SrBi2O6 (P63/mcm, hexagonal), (10-10) surface plane, outermost layer a half layer of SrO2, subsurface Bi, from the bulk band edges by HSE06 -> surface EA 5.7 eV
K4AsH (C2/c, monoclinic) by r2SCAN+rVV10 -> hole effective mass along [010] 2.0 mₑ, m_h* (6° from c*) 4.4 mₑ, hole effective mass m_h* at 6° from [100] 8.4 mₑ
LiFeO3 (R-3, rhombohedral) by PBEsol -> minimum optical phonon frequency ω_min at the Γ point (imaginary modes negative) 204.6 cm⁻¹
bismuth tribromide (P21/c, monoclinic), 2D sheet, 1L nanosheet by optB88-vdW -> surface ionization potential (IP) 7.5 eV